compound  space group  system  theory  remark  specific surface energy [J/m2]
CdBeSiS4  I-4  (103) surface  r2SCAN+rVV10  may be polar  0.78
orthorhombic Hf1 Sb1 Te1  Immm, no. 71  (010) facet  r²SCAN  perhaps lowered by a distortion  0.50